{"compound": "AsTeAt", "space_group": "P3m1", "method": "r2SCAN+rVV10", "energy above hull (E_hull) [meV/atom]": 9, "volumetric mass density [g/cm3]": 6.93, "DFT+SOC formation energy [eV/atom]": -0.038}
{"compound": "CuP4Se3I", "space_group": "Cmce", "method": "r2SCAN+rVV10", "energy above hull (E_hull) [meV/atom]": 29, "atomisation energy per atom [eV/atom]": 3.22, "volumetric mass density [g/cm3]": 3.95, "DFT+SOC formation energy [eV/atom]": -0.124}
{"compound": "W2H3P4O16", "space_group": "P1", "method": "r2SCAN+U", "energy above hull (E_hull) [meV/atom]": 23, "volumetric mass density [g/cm3]": 4.35}
{"compound": "Rb2CsSbSe4", "space_group": "I-4", "method": "r2SCAN+rVV10", "energy above hull (E_hull) [meV/atom]": 106, "atomisation energy per atom [eV/atom]": 2.95, "volumetric mass density [g/cm3]": 3.68, "DFT+SOC formation energy [eV/atom]": -0.942}
{"compound": "UIn2KBr8", "space_group": "P2/m", "method": "r2SCAN+rVV10", "energy above hull (E_hull) [meV/atom]": 136, "atomisation energy per atom [eV/atom]": 3.27, "volumetric mass density [g/cm3]": 4.39}
{"compound": "GaF3", "space_group": "Pnma", "observed": "GaF3 (R-3c): cohesive energy = 4.35 eV per atom (heats of formation), density = 4.475 g/cm³", "method": "r²SCAN", "energy above hull (E_hull) [meV/atom]": 0.0, "atomisation energy per atom [eV/atom]": 4.27, "volumetric mass density [g/cm3]": 4.45}
{"compound": "yttrium selenate (Y2(SeO4)3)", "space_group": "R-3c", "method": "r²SCAN", "energy above hull (E_hull) [meV/atom]": 0.0, "atomisation energy per atom [eV/atom]": 4.66, "volumetric mass density [g/cm3]": 3.06}
{"compound": "scheelite erbium orthovanadate", "method": "r²SCAN", "remark": "4f levels left out", "energy above hull (E_hull) [meV/atom]": 22, "volumetric mass density [g/cm3]": 6.81}
{"compound": "δ-yttrium disilicate", "space_group": "Pnma", "observed": "Y2Si2O7 (phase not stated): density = 4.06 g/cm³", "method": "r²SCAN", "energy above hull (E_hull) [meV/atom]": 5, "atomisation energy per atom [eV/atom]": 6.91, "volumetric mass density [g/cm3]": 4.09}
{"compound": "YbCaH2Cl2", "space_group": "P4mm", "method": "r²SCAN", "energy above hull (E_hull) [meV/atom]": 4, "atomisation energy per atom [eV/atom]": 3.62, "volumetric mass density [g/cm3]": 4.82, "DFT+SOC formation energy [eV/atom]": -1.706}
{"compound": "CdCu2SiSe4", "space_group": "I-42m", "method": "r²SCAN", "energy above hull (E_hull) [meV/atom]": 0.0, "atomisation energy per atom [eV/atom]": 3.43, "volumetric mass density [g/cm3]": 5.41}
{"compound": "C15H15Cl5Cu5N3S3", "space_group": "Cm", "method": "r2SCAN+rVV10", "energy above hull (E_hull) [meV/atom]": 190, "atomisation energy per atom [eV/atom]": 4.58, "volumetric mass density [g/cm3]": 2.49}
{"compound": "Zn2FeCaH8", "space_group": "P-3", "method": "r²SCAN", "energy above hull (E_hull) [meV/atom]": 42, "atomisation energy per atom [eV/atom]": 2.55, "volumetric mass density [g/cm3]": 3.92}
{"compound": "PaIn2KCl8", "space_group": "P2/m", "method": "r2SCAN+rVV10", "energy above hull (E_hull) [meV/atom]": 82, "atomisation energy per atom [eV/atom]": 3.74, "volumetric mass density [g/cm3]": 3.30, "DFT+SOC formation energy [eV/atom]": -1.781}
{"compound": "BiCm3Sn4O14", "space_group": "R-3m", "method": "r²SCAN", "energy above hull (E_hull) [meV/atom]": 3, "atomisation energy per atom [eV/atom]": 5.45, "volumetric mass density [g/cm3]": 9.22, "total magnetization [μB per formula unit]": 7, "DFT+SOC formation energy [eV/atom]": -2.395}
{"compound": "SrS3", "space_group": "P-421m", "method": "r²SCAN", "energy above hull (E_hull) [meV/atom]": 40, "atomisation energy per atom [eV/atom]": 3.86, "volumetric mass density [g/cm3]": 3.38}
{"compound": "Pt2Tl2O7 pyrochlore", "method": "r²SCAN", "energy above hull (E_hull) [meV/atom]": 0.0, "atomisation energy per atom [eV/atom]": 4.07, "volumetric mass density [g/cm3]": 11.44, "DFT+SOC formation energy [eV/atom]": -0.846}
{"compound": "Ti5La4Te3O24", "space_group": "P1", "method": "r²SCAN", "energy above hull (E_hull) [meV/atom]": 7, "atomisation energy per atom [eV/atom]": 6.01, "volumetric mass density [g/cm3]": 5.39, "DFT+SOC formation energy [eV/atom]": -2.834}
{"compound": "NaClF4", "space_group": "I-4m2", "method": "r²SCAN", "energy above hull (E_hull) [meV/atom]": 45, "atomisation energy per atom [eV/atom]": 2.42, "volumetric mass density [g/cm3]": 2.49}
{"compound": "Cr3RbTe5", "space_group": "C2/m", "method": "r2SCAN+rVV10", "energy above hull (E_hull) [meV/atom]": 0.0, "atomisation energy per atom [eV/atom]": 3.36, "volumetric mass density [g/cm3]": 5.78, "DFT+SOC formation energy [eV/atom]": -0.621}
{"compound": "Li3N12H36AsSe4", "space_group": "I-43m", "method": "r2SCAN+rVV10", "energy above hull (E_hull) [meV/atom]": 0.0, "atomisation energy per atom [eV/atom]": 3.32, "volumetric mass density [g/cm3]": 1.90}
{"compound": "ordered Cs1.5K0.5ZnCl4", "space_group": "P-3m1", "method": "r2SCAN+rVV10", "energy above hull (E_hull) [meV/atom]": 33, "atomisation energy per atom [eV/atom]": 3.21, "volumetric mass density [g/cm3]": 3.11}
{"compound": "Hf4SrN6", "space_group": "Cmcm", "method": "r²SCAN", "energy above hull (E_hull) [meV/atom]": 0.0, "atomisation energy per atom [eV/atom]": 6.91, "volumetric mass density [g/cm3]": 10.24, "DFT+SOC formation energy [eV/atom]": -1.820}
{"compound": "PuYCsI6", "space_group": "P312", "method": "r2SCAN+rVV10", "energy above hull (E_hull) [meV/atom]": 59, "atomisation energy per atom [eV/atom]": 3.50, "volumetric mass density [g/cm3]": 4.54, "DFT+SOC formation energy [eV/atom]": -1.496}
{"compound": "InSnBr2F", "space_group": "P21/m", "method": "r2SCAN+rVV10", "energy above hull (E_hull) [meV/atom]": 45, "atomisation energy per atom [eV/atom]": 3.24, "volumetric mass density [g/cm3]": 5.01, "DFT+SOC formation energy [eV/atom]": -1.239}
{"compound": "Nb4GaTe4Se4", "space_group": "F-43m", "method": "r2SCAN+rVV10", "energy above hull (E_hull) [meV/atom]": 0.0, "atomisation energy per atom [eV/atom]": 4.71, "volumetric mass density [g/cm3]": 6.40, "DFT+SOC formation energy [eV/atom]": -0.789}
{"compound": "InMnYBr6", "space_group": "P-31c", "method": "r2SCAN+U+rVV10", "energy above hull (E_hull) [meV/atom]": 34, "volumetric mass density [g/cm3]": 4.07}
{"compound": "GaAlP2S8", "space_group": "P222", "method": "r2SCAN+rVV10", "energy above hull (E_hull) [meV/atom]": 38, "atomisation energy per atom [eV/atom]": 3.77, "volumetric mass density [g/cm3]": 2.28}
{"compound": "V2InBiO8", "space_group": "P-3m1", "method": "r²SCAN", "energy above hull (E_hull) [meV/atom]": 87, "atomisation energy per atom [eV/atom]": 5.17, "volumetric mass density [g/cm3]": 5.08, "DFT+SOC formation energy [eV/atom]": -2.066}
{"compound": "ordered Rb0.5Li1.5NpS3", "space_group": "C2/m", "method": "r2SCAN+rVV10", "energy above hull (E_hull) [meV/atom]": 93, "atomisation energy per atom [eV/atom]": 4.46, "volumetric mass density [g/cm3]": 4.40, "DFT+SOC formation energy [eV/atom]": -1.602}
{"compound": "C30H40Br2O2S2", "space_group": "P-1", "method": "r2SCAN+rVV10", "energy above hull (E_hull) [meV/atom]": 132, "atomisation energy per atom [eV/atom]": 4.59, "volumetric mass density [g/cm3]": 1.56}
{"compound": "Tm2Te4SO14", "space_group": "P-1", "method": "r²SCAN", "remark": "4f levels left out", "energy above hull (E_hull) [meV/atom]": 0.0, "volumetric mass density [g/cm3]": 6.20, "DFT+SOC formation energy [eV/atom]": -1.924}